Calculated properties

δ-TiCu (space group P4/mmm) by DFT-PBEsol -> volume of the unit cell (Z = 1) 27.27 Å³
NaRbTe (space group P-62m) by DFT-r2SCAN -> unit cell volume (Z = 3) 366.8 Å³